| formula | symmetry | method | remark | result |
|---|---|---|---|---|
| monoclinic PdSnSe4 | C2/m | HSE06 + spin-orbit coupling | - | intrinsic thermopower along the third most conductive direction at room temperature 267 μV K⁻¹; intrinsic thermopower along the third most conductive direction at 600 K 94 μV K⁻¹; intrinsic thermopower along the third most conductive direction at 900 K 38 μV K⁻¹ |
| CuInTeS | R3m | HSE06 + spin-orbit coupling | - | S (undoped, 300 K) -23 μV K⁻¹; S (undoped, 600 K) -30 μV K⁻¹; S (undoped, 900 K) -31 μV K⁻¹ |
| Ag2PO3F | C2/c | r2SCAN + spin-orbit coupling | The undoped crystal's own electrons and holes change the coefficient by 10 μV/K or more up to 10¹⁸ per cm³ at 900 K, and the second set's often at heavier doping and lower temperature too. Those values hang on the gap, and on giving electrons and holes the same relaxation time. r2SCAN usually makes a gap too narrow. HSE06 gives these bands a gap of 2.65 eV; The holes are so heavy that they may hop rather than move in bands, which the calculation assumes | intrinsic thermopower along the most conductive direction at 900 K -700 μV K⁻¹; intrinsic S at T = 900 K along the principal axis with the second-largest σ -738 μV K⁻¹; intrinsic thermopower along the third most conductive direction at 900 K -743 μV K⁻¹ |
| trigonal SrAl2Ge2 | P-3m1 | HSE06 + spin-orbit coupling | - | S (undoped, 300 K) -75 μV K⁻¹; S (undoped, 600 K) -82 μV K⁻¹; S (undoped, 900 K) -85 μV K⁻¹ |
| monoclinic Cu2HgGeSe2S2 | C2 | r2SCAN + spin-orbit coupling | The undoped crystal's own electrons and holes change the coefficient by 10 μV/K or more up to 10¹⁹ per cm³ at 300 K, up to 10²⁰ at 600 K and up to 10²⁰ at 900 K, and the second set's often at heavier doping and lower temperature too. Those values, of which some even have their sign reversed, hang on the gap, and on giving electrons and holes the same relaxation time. r2SCAN usually makes a gap too narrow. HSE06 gives these bands a gap of 0.74 eV | S (undoped, 300 K) -96 μV K⁻¹; S (undoped, 600 K) -69 μV K⁻¹; S (undoped, 900 K) -69 μV K⁻¹ |
| monoclinic Pb2CdUO6 | P21/c | r2SCAN + spin-orbit coupling | - | S (undoped, 900 K) 892 μV K⁻¹ |
| ZrBr | R-3m | HSE06 + spin-orbit coupling | - | thermoelectric power of the undoped crystal parallel to the a axis at room temperature 58 μV K⁻¹; thermoelectric power of the undoped crystal parallel to the a axis at 600 K 17 μV K⁻¹; thermoelectric power of the undoped crystal parallel to the a axis at 900 K 1 μV K⁻¹; undoped thermopower at room temperature with ∇T along c -262 μV K⁻¹ |
| Y2RhSbO7 | Imma | r2SCAN + spin-orbit coupling | - | thermoelectric power of the undoped crystal parallel to the a axis at 900 K 266 μV K⁻¹; intrinsic S_bb(900 K) -477 μV K⁻¹; undoped thermopower at 900 K with ∇T along c -305 μV K⁻¹ |
| SrCu2O4 | I41/a | r2SCAN + spin-orbit coupling | The undoped crystal's own electrons and holes change the coefficient by 10 μV/K or more up to 10¹⁸ per cm³ at 600 K and up to 10¹⁹ at 900 K, and the second set's often at heavier doping and lower temperature too. Those values, of which some even have their sign reversed, hang on the gap, and on giving electrons and holes the same relaxation time. r2SCAN usually makes a gap too narrow. HSE06 gives these bands a gap of 2.30 eV; The holes are so heavy that they may hop rather than move in bands, which the calculation assumes | thermoelectric power of the undoped crystal parallel to the a axis at 600 K -291 μV K⁻¹; thermoelectric power of the undoped crystal parallel to the a axis at 900 K -149 μV K⁻¹; undoped thermopower at 600 K with ∇T along c -221 μV K⁻¹; undoped thermopower at 900 K with ∇T along c -129 μV K⁻¹ |
| tetragonal Sr5Sb3F | I4/mcm | r2SCAN + spin-orbit coupling | The undoped crystal's own electrons and holes change the coefficient by 10 μV/K or more up to 10¹⁸ per cm³ at 900 K, and the second set's often at heavier doping and lower temperature too. Those values hang on the gap, and on giving electrons and holes the same relaxation time. r2SCAN usually makes a gap too narrow. HSE06 gives these bands a gap of 0.99 eV | thermoelectric power of the undoped crystal parallel to the a axis at 600 K 177 μV K⁻¹; thermoelectric power of the undoped crystal parallel to the a axis at 900 K 98 μV K⁻¹; undoped thermopower at 600 K with ∇T along c -520 μV K⁻¹; undoped thermopower at 900 K with ∇T along c -425 μV K⁻¹ |
| trigonal ZnGeSe2 | P3m1 | r2SCAN + spin-orbit coupling | - | thermoelectric power of the undoped crystal parallel to the a axis at 600 K -557 μV K⁻¹; thermoelectric power of the undoped crystal parallel to the a axis at 900 K -367 μV K⁻¹; undoped thermopower at 600 K with ∇T along c 636 μV K⁻¹; undoped thermopower at 900 K with ∇T along c 181 μV K⁻¹ |
| orthorhombic Hg3SeS2 | Cmc21 | r2SCAN + spin-orbit coupling | The undoped crystal's own electrons and holes change the coefficient by 10 μV/K or more up to 10¹⁹ per cm³ at 300 K, up to 10²⁰ at 600 K and up to 10²⁰ at 900 K, and the second set's often at heavier doping and lower temperature too. Those values, of which some even have their sign reversed, hang on the gap, and on giving electrons and holes the same relaxation time. r2SCAN can close a real gap. HSE06 gives these bands a gap of 0.23 eV | undoped thermopower at room temperature with ∇T along c -69 μV K⁻¹; undoped thermopower at 600 K with ∇T along c -68 μV K⁻¹; undoped thermopower at 900 K with ∇T along c -66 μV K⁻¹ |